Computed values

formula, symmetry, method, superconducting critical temperature from the anisotropic Eliashberg equations with spin-orbit interaction [K]
LiPb3 intermetallic, Pm-3m, "anisotropic Eliashberg theory in PBEsol, with spin-orbit coupling", 5.9